DFT results

Compound; Space group; Theory; Result
LiSnBr3; Cmc21; DFT-HSE06; "calculated minimum direct band gap 3.65 eV; calculated energy gap including spin-orbit interaction 3.40 eV; calculated direct band gap with SOC 3.46 eV"
SrCuN; C2/c; DFT-HSE06; "calculated minimum direct band gap 1.37 eV; calculated energy gap including spin-orbit interaction 1.36 eV"
BeGaAsTe; R3m; DFT-HSE06; "calculated minimum direct band gap 1.73 eV; calculated energy gap including spin-orbit interaction 1.53 eV"
ScPuCl6; C2/m; DFT-HSE06; calculated minimum direct band gap 3.59 eV